Computed values

Task: estimate the MACE-MPA-0+D3(BJ) (machine-learned potential) result for TiZrBa2O6 in P4/mmm, no. 123.
Answer: volume of the unit cell (10 atoms) 139.8 Å³ and volume per atom 13.98 Å³

Task: estimate the GGA-PBEsol result for Mg3Nb2Se8 in C2/m.
Answer: conventional cell volume (Z = 2) 648.1 Å³

Task: estimate the rev-vdW-DF2 result for lithium nitride in Pm-3m, no. 221.
Answer: volume of the conventional unit cell 58.79 Å³ and number of formula units Z 1

Q: What does GGA-PBEsol give for NbW2Ta in Immm, no. 71?
A: The unit cell volume is 131.6 Å³ and the number of formula units Z is 2.